| Crystal | Theory | Remark | Result |
|---|---|---|---|
| crystalline V3Zr/a-HfSiO4 interface, with 2 interfacial O atoms per nm² | r²SCAN with HSE06 band edges | a learned potential made the glass; doubtful | p-type Schottky barrier height 4.632 eV |
| PtTa/a-HfO2 interface | r²SCAN with HSE06 band edges | a learned potential made the glass; doubtful | p-type Schottky barrier height 3.843 eV |
| a-Mg0.8Si0.2O1.2/gallium nitride heterojunction | r²SCAN with hybrid band edges | a learned potential made the glass | VBO (GaN − Mg0.8Si0.2O1.2) 1.60 eV |
| W on Cd2SeTe(001) | r²SCAN with HSE06 band edges | this method failed a lab check: a barrier's change between two contacts on one III–V crystal; this method failed a lab check: a barrier's change between two nitrides or other such compounds on Si or Ge | p-type Schottky barrier height 0.762 eV |
| a-Ca0.8B0.2O1.1/gallium nitride heterojunction | r²SCAN with hybrid band edges | a learned potential made the glass | VBO (GaN − Ca0.8B0.2O1.1) 0.832 eV |
| crystalline Mo3ZrN4/a-Al2O3 interface, with 7 interfacial O atoms per nm² | r²SCAN with HSE06 band edges | a learned potential made the glass; doubtful | p-type Schottky barrier height 2.775 eV |
| bismuth selenide (0001) (R-3m) contacted by aluminum(111) (Fm-3m) | r²SCAN+rVV10 with HSE06 band edges | this method failed a lab check: a barrier's change between two metals on one substrate | p-type Schottky barrier height 1.20 eV |
| a-Al0.9Sc0.1O1.5/4H-SiC heterojunction | r²SCAN with hybrid band edges | a learned potential made the glass | VBO (4H-SiC − Al0.9Sc0.1O1.5) 2.75 eV |